Computed values

tetragonal CaNiGa6 (space group P4/mmm) / r²SCAN / softest optical mode frequency at q = 0 (negative if unstable) 60.36 cm^-1
tetragonal CeSnO4 (space group P4/mmm), -1.5% biaxial strain in the (001) plane / r²SCAN / softest optical mode frequency at q = 0 (negative if unstable) -255.4 cm^-1